Computed values

[r2SCAN+U] Cu3Mn(SeO3)4 (space group #2): volume = 12 Å³ per atom
[r2SCAN] NiAuZn6 (space group #123): colour CIELAB (L*) = 86, colour CIELAB (a*) = 0.00, colour CIELAB (b*) = 3, colour CIELAB (C*) = 3
[mTASK] MgCdF4 (space group #109): computed band gap = 7.0 eV
[r2SCAN] chalcopyrite CuBSe2, evaluated at temperature T = 600 K: median free path (heat carriers) = 43 nm, median speed (heat carriers) = 2.7 km/s, median lifetime (heat carriers) = 14 ps